| formula | symmetry | functional | result |
|---|---|---|---|
| Fe₂Tb₂Si₂C | C2/m | r2SCAN | largest spin moment within a sphere without 4f moments 1.48 μB |
| CrPrGe₃ | P6₃/mmc | r2SCAN | largest spin moment within a sphere without 4f moments 2.74 μB; best other order less best altermagnet -64 meV per magnetic atom |